{"formula": "Ga2AlAsSb2", "sg": "I-4m2, no. 119", "xc": "SevenNet-0 (machine-learned potential)", "cell volume [Å³]": 269.7, "number of formula units Z": 2}
{"formula": "Pb4SnS5", "sg": "I4/mmm, no. 139", "xc": "DFT (r2SCAN)", "conventional cell volume (20 atoms) [Å³]": 525.2, "volume per atom [Å³]": 26.26}
{"formula": "Co9S8", "sg": "Fm-3m, no. 225", "xc": "DFT (r2SCAN)", "volume of the unit cell (68 atoms) [Å³]": 917.1}
{"formula": "Zn3O2(CO3)", "sg": "Pbam, no. 55", "xc": "r2SCAN+rVV10", "unit-cell volume (Z = 4) [Å³]": 356.4}
{"formula": "gamma-TiAl", "xc": "EAM (force field)", "unit cell volume (2 atoms) [Å³]": 34.78}
{"formula": "La2MnCoSi6", "sg": "Amm2, no. 38", "xc": "mBEEF", "cell volume [Å³]": 333.2, "number of atoms in the cell": 20}
{"formula": "ScMo5", "sg": "P4/mmm, no. 123", "xc": "DFT (r2SCAN)", "cell volume (6 atoms) [Å³]": 98.55}
{"formula": "PbSn4Te5", "sg": "I4/mmm, no. 139", "xc": "DFT (LDA)", "conventional cell volume (Z = 2) [Å³]": 624.8, "volume per atom [Å³]": 31.24}
{"formula": "BaCu3Ga4", "sg": "P4/mmm, no. 123", "xc": "DFT-PBE", "unit-cell volume (8 atoms) [Å³]": 155.0}
{"formula": "Na2Cu2ZrS4", "sg": "C2/m, no. 12", "xc": "DFT-PBEsol", "cell volume V (18 atoms) [Å³]": 323.7}
{"formula": "MoIr", "sg": "P-6m2, no. 187", "xc": "PET-OMAD-S (machine-learned potential)", "cell volume V [Å³]": 29.17, "number of atoms in the cell": 2}
{"formula": "InBiTe2", "sg": "R-3m, no. 166", "xc": "GAM", "unit-cell volume (hexagonal axes, Z = 3) [Å³]": 467.5}
{"formula": "ReNi8", "sg": "I4/mmm", "xc": "DFT-PBEsol", "cell volume V (18 atoms) [Å³]": 193.9}
{"formula": "Ni4BiSn2Sb", "sg": "I4/mmm", "xc": "DFT-PBEsol", "conventional cell volume [Å³]": 286.1, "number of atoms in the cell": 16}
{"formula": "TaW2Mo3", "sg": "Cmm2", "xc": "MACE-MPA-0 (machine-learned potential)", "unit cell volume (12 atoms) [Å³]": 194.7}
{"formula": "BeZnO2", "sg": "P3m1, no. 156", "xc": "DFT-PBE", "unit cell volume (4 atoms) [Å³]": 38.19}
{"formula": "Al8OsW11O48", "sg": "P1, no. 1", "xc": "r2SCAN0", "unit cell volume (Z = 1) [Å³]": 1020}
{"formula": "CdHg2Te3", "sg": "Imm2, no. 44", "xc": "RPBE", "unit cell volume [Å³]": 445.5, "number of atoms in the cell": 12}
{"formula": "PtPdSi2", "sg": "Pmc21, no. 26", "xc": "MACE-MPA-0 (machine-learned potential)", "cell volume V [Å³]": 119.9, "number of formula units Z": 2}
{"formula": "cubic perovskite CaHfO3", "sg": "Pm-3m", "xc": "DFT-PBEsol", "volume of the unit cell (5 atoms) [Å³]": 67.03}
{"formula": "Ni5GeAs", "sg": "P4/mmm", "xc": "BEEF-vdW", "volume of the unit cell (7 atoms) [Å³]": 87.60, "volume per atom [Å³]": 12.51}
{"formula": "Nd2Ti2O7", "sg": "P21, no. 4", "xc": "r2SCAN+U", "unit cell volume [Å³]": 546.9, "number of atoms in the cell": 44}
{"formula": "VZn2Ga", "sg": "P4/mmm", "xc": "DFT (LDA)", "volume of the conventional unit cell (Z = 1) [Å³]": 52.01, "volume per atom [Å³]": 13.00}
{"formula": "KFeHf2O6", "sg": "Amm2", "xc": "DFT-PBEsol", "remark": "not the ground state", "volume of the conventional unit cell (20 atoms) [Å³]": 271.3}
{"formula": "W3NbC2Si2", "sg": "P3m1, no. 156", "xc": "MS0", "conventional cell volume (8 atoms) [Å³]": 104.0}
{"formula": "Sc3Ni2Al7", "sg": "R-3m, no. 166", "xc": "DFT (r2SCAN)", "volume of the unit cell (hexagonal axes, 36 atoms) [Å³]": 590.0}
{"formula": "Sr2Si3O8", "sg": "C2/m, no. 12", "xc": "DFT (r2SCAN)", "cell volume (26 atoms) [Å³]": 295.0}
{"formula": "Si5Ge3", "sg": "P-43m, no. 215", "xc": "DFT (r2SCAN)", "unit cell volume [Å³]": 168.1, "number of formula units Z": 1}
{"formula": "ZrSiO4", "sg": "F-43m", "xc": "DFT (r2SCAN)", "unit cell volume (Z = 4) [Å³]": 560.7}
{"formula": "HfZr2TiN4", "sg": "Fmmm, no. 69", "xc": "BLYP", "unit-cell volume [Å³]": 382.8, "number of atoms in the cell": 32}
{"formula": "GaP", "xc": "DFT (LDA)", "unit cell volume (Z = 4) [Å³]": 160.5}
{"formula": "HgSbAs", "sg": "R3m, no. 160", "xc": "PET-OMAD-S (machine-learned potential)", "cell volume (hexagonal axes, Z = 3) [Å³]": 237.4}